First-principles data

| formula | symmetry | functional | nearest-neighbour Co–O distance [angstrom] | nearest-neighbour Ru–O distance [angstrom] | nearest-neighbour Ba–O distance [angstrom] |
|---|---|---|---|---|---|
| Ba2CoRuO6 | C2/m | r2SCAN+U | 1.87 | 1.92 | 2.83 |